First-principles data

Within TM, cubic potassium hexafluorotantalate (KTaF6) [Fm-3m, #225] is found to have a volume of the unit cell of 743.2 Å³ and a number of atoms in the cell of 32. orthorhombic B3ON2F [Pnma, #62] was studied in r2SCAN+rVV10, where its unit cell volume equals 273.3 Å³ and its number of formula units Z equals 4. Within HSE06, BaSrLaTaO6 [Cm] is found to have a cell volume (20 atoms) of 311.9 Å³. Within MACE-MPA-0 (machine-learned potential), TiB [Pnma] is found to have a unit cell volume of 83.81 Å³, a number of formula units Z of 4 and a volume per atom of 10.48 Å³. Within r2SCAN+rVV10, monoclinic Ba2HgI6 [P21/c, #14] is found to have a unit cell volume of 735.8 Å³, a number of formula units Z of 2 and a volume per atom of 40.88 Å³. tetragonal CdNi2O4 [I41/amd, #141] was studied in PBE, where its volume of the unit cell equals 315.7 Å³ and its number of formula units Z equals 4. monoclinic CrTi2O5 [C2/c, #15] was studied in r2SCAN, where its volume of the conventional unit cell equals 332.2 Å³, its number of atoms in the cell equals 32 and its volume per atom equals 10.38 Å³. NaLaCrRuO6 [P21] was studied in r2SCAN+U, where its volume of the conventional unit cell equals 229.0 Å³ and its number of formula units Z equals 2. tetragonal TaNbCo4Al6 [I4/mmm, #139] was studied in MACE-MPA-0 (machine-learned potential), where its cell volume V equals 316.6 Å³ and its number of formula units Z equals 2. triclinic Y4Mn9O17 [P1, #1] was studied in PBE+U, where its volume of the unit cell equals 378.6 Å³ and its number of formula units Z equals 1. Within r2SCAN, LaSmTa2O8 [C2] is found to have a unit cell volume (Z = 2) of 320.2 Å³. monoclinic MgAl2Se3S [Cm, #8] was studied in r2SCAN, where its volume of the conventional unit cell equals 341.0 Å³ and its number of formula units Z equals 2.